Calculated properties

When F-43m InSb(100) on Pnnm CaBr2(010) is calculated with r²SCAN+rVV10, the work of separation W_sep is 0.21 J/m2, the shortest interatomic distance across the interface is 2.85 Å and the interface dipole is -0.56 eV.

When the tetragonal Fe2B(001)/cubic BeSe(100) interface is calculated with r²SCAN+rVV10 (remark: this method failed a lab check: work of separation), the work of separation W_sep is 1.87 J/m2.

When the olivine-type Ca2GeO4(100)/tetragonal Bi2O2Se(112) interface is calculated with r²SCAN+rVV10, the work of separation W_sep is 1.26 J/m2, the shortest interatomic distance across the interface is 2.29 Å and the interface dipole is -1.60 eV.

When the orthorhombic AlGaN2(010) [wurtzite (10-10)]/tetragonal SnO2(110) interface is calculated with r²SCAN+rVV10, the work of separation W_sep is 1.41 J/m2, the shortest interatomic distance across the interface is 1.83 Å and the interface dipole is -1.06 eV.

We ran r²SCAN+rVV10 on the cubic ZrB12(111)/cubic Cu3Au(111) interface and found that its work of separation W_sep is 3.75 J/m2, its shortest interatomic distance across the interface is 2.13 Å and its contact potential difference Φ(ZrB12) − Φ(Cu3Au) is 1.11 eV.

We ran r²SCAN+rVV10 on Pnnm In4Se3(010) on Fm-3m Cs2PbCl6(110) and found that its work of separation W_sep is 0.57 J/m2, its shortest interatomic distance across the interface is 2.39 Å and its interface dipole is -1.21 eV.

We ran r²SCAN+rVV10 on the rhombohedral BaSnF6(11-20)/rhombohedral ZnPdF6(12-32) interface and found that its work of separation W_sep is 0.545 J/m2, its shortest interatomic distance across the interface is 1.95 Å and its interface dipole is -0.624 eV.

We ran r²SCAN+rVV10 on the tetragonal FePt(001)/L21 Co2FeAl(100) interface and found that its work of separation W_sep is 6.71 J/m2, its shortest interatomic distance across the interface is 2.41 Å and its contact potential difference Φ(FePt) − Φ(Co2FeAl) is 0.05 eV.